Task: estimate the r2SCAN+rVV10 result for C10H8N4O6V (P2_1, #4).
Answer: NN O–H separation 1.00 angstrom, NN C–H separation 1.08 angstrom, NN C–O separation 1.23 angstrom, NN C–N separation 1.33 angstrom and NN V–O separation 1.59 angstrom

Q: What does r²SCAN give for Sc2MnCo2 (Immm, #71)?
A: The closest Co–Co contact distance is 2.26 angstrom, the NN Mn–Co separation is 2.44 angstrom and the NN Sc–Co separation is 2.73 angstrom.

Q: What does r²SCAN give for V3MnFe2 (P4/mmm)?
A: The NN V–Fe separation is 2.55 angstrom and the NN V–Mn separation is 2.59 angstrom.

Task: estimate the r²SCAN result for K4U3TiN8 (C2, #5).
Answer: NN Ti–N separation 1.96 angstrom, NN U–N separation 2.15 angstrom and NN K–N separation 2.81 angstrom